| compound | space group | functional | remark | result |
|---|---|---|---|---|
| orthorhombic Pm₄TlTe₃ | Cmmm, #65 | r²SCAN+rVV10 | - | volume of the conventional unit cell (Z = 2) 502.7 Å³; volume per atom 31.42 Å³ |
| monoclinic Cd₂MgSTe₂ | C2, #5 | HSE | doubtful | volume of the unit cell 333.0 Å³; number of formula units Z 2 |
| orthorhombic Cu₃Si | Cmmm, #65 | r²SCAN | - | cell volume 93.56 Å³; number of atoms in the cell 8 |
| cubic Ru₃LuB | Pm3̄m, #221 | SevenNet-l3i5 (machine-learned potential) | - | unit cell volume (5 atoms) 72.81 Å³ |